## RbKAsH (No. 8)
r2SCAN+rVV10 results
avg. Bader vol. (Rb): 33.0 Å³
avg. Bader vol. (K): 26.2 Å³
avg. Bader vol. (As): 53.6 Å³
avg. Bader vol. (H): 12.1 Å³